Task: estimate the r²SCAN+U result for Ba3CoRu2O9 in Cmcm (at 600 K).
Answer: lattice thermal conductivity along the a axis 1.8 W/m-K, lattice thermal conductivity along the b axis 1.9 W/m-K and LTC along the c-axis 1.9 W/m-K

Q: What does r²SCAN+rVV10 give for beta-GeS2 in P21/c (at 300 K)?
A: The lattice thermal conductivity along the a axis is 1.6 W/m-K, the lattice thermal conductivity along the b axis is 1.6 W/m-K and the LTC along the c-axis is 0.52 W/m-K.

Task: estimate the DFT-r2SCAN result for LiSrAlF6 (LiSAF) (300 K).
Answer: lattice contribution to the thermal conductivity 2.4 W/m-K, lattice thermal conductivity κ_l in the absence of isotopic disorder 2.4 W/m-K, lattice thermal conductivity at a crystallite size of 100 nm 2.0 W/m-K, lattice heat diffusivity 0.90 mm²/s, C_V per unit volume 2.65 MJ/(m³ K) and heat-capacity-weighted anharmonic phonon linewidth as a percentage of frequency 6.2
In experiments on LiSrAlF6 (P-31c), the thermal conductivity is 3.3 W/(m K) (trigonal, 300 K).

Q: What does DFT-r2SCAN give for La2Hf2O5Se2 in I4/mmm (at 600 K)?
A: The lattice contribution to the thermal conductivity is 3.9 W/m-K, the lattice thermal conductivity κ_l in the absence of isotopic disorder is 3.9 W/m-K, the lattice thermal conductivity at a crystallite size of 100 nm is 3.0 W/m-K, the lattice heat diffusivity is 1.8 mm²/s, the C_V per unit volume is 2.13 MJ/(m³ K) and the heat-capacity-weighted anharmonic phonon linewidth as a percentage of frequency is 4.3.

Q: What does DFT-r2SCAN give for Sr4SnO6 in R-3c, no. 167 (300 K)?
A: The lattice thermal conductivity along the a axis is 3.0 W/m-K, the lattice thermal conductivity along the b axis is 3.0 W/m-K and the LTC along the c-axis is 4.7 W/m-K.

Task: estimate the DFT-r2SCAN result for AgCuHgSiS4 in I-4, no. 82 (300 K).
Answer: lattice contribution to the thermal conductivity 0.75 W/m-K, lattice thermal conductivity κ_l in the absence of isotopic disorder 0.76 W/m-K, lattice thermal conductivity at a crystallite size of 100 nm 0.62 W/m-K, lattice heat diffusivity 0.42 mm²/s, C_V per unit volume 1.79 MJ/(m³ K) and heat-capacity-weighted anharmonic phonon linewidth as a percentage of frequency 5.2

Task: estimate the r²SCAN+rVV10 result for CuAl5Te8 in C2 (at 300 K).
Answer: lattice contribution to the thermal conductivity 5.4 W/m-K, lattice thermal conductivity κ_l in the absence of isotopic disorder 5.6 W/m-K, lattice thermal conductivity at a crystallite size of 100 nm 2.8 W/m-K, lattice heat diffusivity 4.3 mm²/s, C_V per unit volume 1.28 MJ/(m³ K) and heat-capacity-weighted anharmonic phonon linewidth as a percentage of frequency 0.82

Q: What does r²SCAN+U give for SrFeP2O7 in P21/c, no. 14 (600 K)?
A: The lattice contribution to the thermal conductivity is 1.4 W/m-K, the lattice thermal conductivity κ_l in the absence of isotopic disorder is 1.4 W/m-K, the lattice thermal conductivity at a crystallite size of 100 nm is 1.3 W/m-K, the lattice heat diffusivity is 0.50 mm²/s, the C_V per unit volume is 2.80 MJ/(m³ K) and the heat-capacity-weighted anharmonic phonon linewidth as a percentage of frequency is 4.5.

Task: estimate the r²SCAN+rVV10 result for YSbSe3 in P21/m, no. 11 (600 K).
Answer: lattice contribution to the thermal conductivity 1.6 W/m-K, lattice thermal conductivity κ_l in the absence of isotopic disorder 1.6 W/m-K, lattice thermal conductivity at a crystallite size of 100 nm 1.2 W/m-K, lattice heat diffusivity 1.1 mm²/s, C_V per unit volume 1.45 MJ/(m³ K) and heat-capacity-weighted anharmonic phonon linewidth as a percentage of frequency 3.2

Task: estimate the r²SCAN+rVV10 result for Rb5Au3O2 in Pbam, no. 55 (300 K).
Answer: lattice contribution to the thermal conductivity 0.47 W/m-K, lattice thermal conductivity κ_l in the absence of isotopic disorder 0.47 W/m-K, lattice thermal conductivity at a crystallite size of 100 nm 0.43 W/m-K, lattice heat diffusivity 0.35 mm²/s, C_V per unit volume 1.36 MJ/(m³ K) and heat-capacity-weighted anharmonic phonon linewidth as a percentage of frequency 5.9

Task: estimate the DFT-r2SCAN result for Li2GeF6 in P321 (at 300 K).
Answer: lattice thermal conductivity along the a axis 2.3 W/m-K, lattice thermal conductivity along the b axis 2.3 W/m-K and LTC along the c-axis 2.2 W/m-K

Q: What does DFT-r2SCAN give for Ca2ZnMoO6 in P21/c, no. 14 (300 K)?
A: The lattice contribution to the thermal conductivity is 3.3 W/m-K, the lattice thermal conductivity κ_l in the absence of isotopic disorder is 3.3 W/m-K, the lattice thermal conductivity at a crystallite size of 100 nm is 2.7 W/m-K, the lattice heat diffusivity is 1.2 mm²/s, the C_V per unit volume is 2.83 MJ/(m³ K) and the heat-capacity-weighted anharmonic phonon linewidth as a percentage of frequency is 3.4.

Q: What does r²SCAN+rVV10 give for SrLaAsTe in R3m, no. 160 (600 K)?
A: The lattice thermal conductivity along the a axis is 3.1 W/m-K, the lattice thermal conductivity along the b axis is 3.1 W/m-K and the LTC along the c-axis is 2.9 W/m-K.

Task: estimate the DFT-r2SCAN result for Na2Zn(SeO4)2·2H2O in P-1 (at 300 K).
Answer: lattice contribution to the thermal conductivity 1.6 W/m-K, lattice thermal conductivity κ_l in the absence of isotopic disorder 1.7 W/m-K, lattice thermal conductivity at a crystallite size of 100 nm 1.5 W/m-K, lattice heat diffusivity 0.66 mm²/s and C_V per unit volume 2.50 MJ/(m³ K)

Task: estimate the r²SCAN+rVV10 result for ScAgPo2 in P-3m1, no. 164 (300 K).
Answer: lattice thermal conductivity along the a axis 1.0 W/m-K, lattice thermal conductivity along the b axis 1.0 W/m-K and LTC along the c-axis 1.0 W/m-K

Q: What does r²SCAN+rVV10 give for BaAgBiSe3 in P21/m, no. 11 (300 K)?
A: The lattice thermal conductivity along the a axis is 0.70 W/m-K, the lattice thermal conductivity along the b axis is 1.3 W/m-K and the LTC along the c-axis is 0.82 W/m-K.

Q: What does DFT-r2SCAN give for V3S4 in C2/m, no. 12 (600 K)?
A: The lattice contribution to the thermal conductivity is 5.7 W/m-K, the lattice thermal conductivity κ_l in the absence of isotopic disorder is 5.7 W/m-K, the lattice thermal conductivity at a crystallite size of 100 nm is 4.2 W/m-K, the lattice heat diffusivity is 2.4 mm²/s, the C_V per unit volume is 2.41 MJ/(m³ K) and the heat-capacity-weighted anharmonic phonon linewidth as a percentage of frequency is 1.6.

Task: estimate the r²SCAN+rVV10 result for Sn(NH2)2F2 in C2/m (at 300 K).
Answer: lattice thermal conductivity along the a axis 4.6 W/m-K and LTC along the c-axis 3.0 W/m-K

Q: What does DFT-r2SCAN give for BaNb2O6 in C2/m (at 300 K)?
A: The lattice thermal conductivity along the a axis is 3.1 W/m-K, the lattice thermal conductivity along the b axis is 5.1 W/m-K and the LTC along the c-axis is 2.2 W/m-K.

Q: What does DFT-r2SCAN give for PtGeSe in Pca21, no. 29 (300 K)?
A: The lattice contribution to the thermal conductivity is 15 W/m-K, the lattice thermal conductivity κ_l in the absence of isotopic disorder is 16 W/m-K, the lattice thermal conductivity at a crystallite size of 100 nm is 7.0 W/m-K, the lattice heat diffusivity is 7.2 mm²/s, the C_V per unit volume is 2.09 MJ/(m³ K) and the heat-capacity-weighted anharmonic phonon linewidth as a percentage of frequency is 0.32.

Task: estimate the r²SCAN+U result for NiSnO3 in R-3 (at 600 K).
Answer: lattice thermal conductivity along the a axis 6.2 W/m-K, lattice thermal conductivity along the b axis 6.2 W/m-K and LTC along the c-axis 6.5 W/m-K

Task: estimate the DFT-r2SCAN result for forsterite (Mg2SiO4) in Pnma (at 300 K).
Answer: lattice thermal conductivity along the a axis 6.6 W/m-K, lattice thermal conductivity along the b axis 12 W/m-K and LTC along the c-axis 14 W/m-K
Experimentally, it has a thermal conductivity of 5.12 W/(m K) (forsterite) and a thermal conductivity of 3.3 W/(m K) (forsterite, ceramic).

Task: estimate the r²SCAN+U result for Co2FeF6 in P42/mnm (at 300 K).
Answer: lattice contribution to the thermal conductivity 8.2 W/m-K, lattice thermal conductivity κ_l in the absence of isotopic disorder 8.3 W/m-K, lattice thermal conductivity at a crystallite size of 100 nm 6.4 W/m-K, lattice heat diffusivity 2.7 mm²/s, C_V per unit volume 3.00 MJ/(m³ K) and heat-capacity-weighted anharmonic phonon linewidth as a percentage of frequency 2.6

Q: What does r²SCAN+rVV10 give for ZrSeS2 in P21/m, no. 11 (600 K)?
A: The lattice contribution to the thermal conductivity is 5.3 W/m-K, the lattice thermal conductivity κ_l in the absence of isotopic disorder is 5.3 W/m-K, the lattice thermal conductivity at a crystallite size of 100 nm is 3.5 W/m-K, the lattice heat diffusivity is 2.9 mm²/s, the C_V per unit volume is 1.81 MJ/(m³ K) and the heat-capacity-weighted anharmonic phonon linewidth as a percentage of frequency is 2.6.